Computed values

## cubic Ca$_{2}$MgTl in Fm-3m
r2SCAN results
unit cell volume: 465.6 Å³
number of formula units Z: 4

## monoclinic Li$_{5}$H$_{4}$F in C2/m
HSE06 results
unit-cell volume (Z = 2): 160.3 Å³

## monoclinic CoGa$_{2}$O$_{5}$ in C2/m
r2SCAN+U results
cell volume (Z = 4): 340.8 Å³

## monoclinic Hf$_{2}$Zr$_{2}$AuCu in C2/m
PET-MAD-S 1.6 (machine-learned potential) results
unit-cell volume (Z = 2): 238.4 Å³

## YAl3S6 in C2/c
r2SCAN results
cell volume: 815.6 Å³
number of atoms in the cell: 40

## Sn2AlTaO6 in P4/mmm
PBEsol results
unit cell volume (Z = 1): 120.0 Å³

## monoclinic Ba$_{4}$RhAsCl$_{2}$ in P2/m
WC results
unit cell volume: 263.8 Å³
number of formula units Z: 1

## Na3As-type Rb$_{3}$As in P6$_{3}$/mmc
r2SCAN results
unit cell volume (8 atoms): 344.1 Å³
volume per atom: 43.01 Å³

## YScInN3 in P3m1
optB88-vdW results
unit cell volume: 77.99 Å³
number of atoms in the cell: 6
volume per atom: 13.00 Å³

## monoclinic Na$_{3}$Cr$_{2}$SbS$_{6}$ in C2/m
r2SCAN results
conventional cell volume (24 atoms): 468.0 Å³
volume per atom: 19.50 Å³

## ZrRu6P4 in P-6m2
MS-B86bl results
volume of the conventional unit cell (11 atoms): 149.5 Å³

## orthorhombic Y$_{4}$SnGeC in Cmcm
r2SCAN results
cell volume: 699.7 Å³
number of atoms in the cell: 28